According to r²SCAN+rVV10, a random alloy of Ta0.476Nb0.524Te2 (space group C2/m) has an energy of mixing of -1.4 meV atom⁻¹, an interaction parameter Ω of -0.016 eV per shared site, a ρ of 8.09 g/cm^3 and a relative volume of mixing ΔV<sub>mix</sub>/V<sub>Vegard</sub> of 0.1 %.
According to r²SCAN, a configurationally random alloy of ZnGeAsP (space group No. 122) has an energy of mixing of 5.8 meV atom⁻¹, an interaction parameter Ω of 0.047 eV per shared site, a ρ of 4.78 g/cm^3 and a relative volume of mixing ΔV<sub>mix</sub>/V<sub>Vegard</sub> of -0.1 %.
At the r²SCAN+rVV10 level, a configurationally random alloy of Mg<sub>0.125</sub>Ge<sub>0.875</sub>Se (space group No. 71) (remark: The cell didn't keep the structure that is given, since the atoms of one kind of site moved 0.17 Å together, so its values are those of a distorted form; The semilocal gap was 0.09 eV narrower at other k-points than at the end members' valleys, so the gap is too wide by about that) shows an energy of mixing of 42.3 meV atom⁻¹, an interaction parameter Ω of 0.774 eV per shared site, a ρ of 5.36 g/cm^3 and a relative volume of mixing ΔV<sub>mix</sub>/V<sub>Vegard</sub> of -2.8 %.
According to r²SCAN, a random alloy of Mn0.75Ga0.25Pd2 (space group Pnma) has an energy of mixing of 10.2 meV atom⁻¹, an interaction parameter Ω of 0.164 eV per shared site, a ρ of 10.17 g/cm^3 and a relative volume of mixing ΔV<sub>mix</sub>/V<sub>Vegard</sub> of 0.0 %.